{"compound": "NbW4", "space_group": "I4/m", "method": "HSE06", "electronic DOS in a window of about ±0.2 eV centered on the Fermi energy [states/eV per atom]": 0.310, "Voigt–Reuss–Hill shear modulus [GPa]": 139.3, "modulus of elasticity (Hill average) [GPa]": 361.6, "C11 [GPa]": 491.7, "C12 [GPa]": 213.1, "C13 [GPa]": 187.3}